DFT results

monoclinic Ca2InBi3 (C2/c) was studied in r2SCAN+rVV10, where its states at the Fermi level equals 0.43 per eV per atom.